DFT results

Calculations on rhombohedral Pd₄Ag₃ [R-3m, rhombohedral] with DFT (r2SCAN) yield a cell volume (hexagonal axes, Z = 3) of 331.8 Å³ and a volume per atom of 15.80 Å³.

With DFT (r2SCAN), we obtain for Pa7Fe [Cmcm] a unit cell volume of 743.4 Å³ and a number of formula units Z of 4.

Calculations on tetragonal Pb₃Hf₃Al₂C₂ [P-4m2, tetragonal] with DFT (PBE) yield a cell volume V (10 atoms) of 224.4 Å³.

Calculations on monoclinic Ag₂B₂SeTe₃ [C2, monoclinic] with HISS yield a conventional cell volume of 361.6 Å³ and a number of atoms in the cell of 16.